DFT results

Crystal	Space group	Theory	Mean bond length between the Ga site and its 2 nearest neighbours [angstrom]
C8H24Ga2N2	P2_1/c, no. 14	HSE06+D3	1.555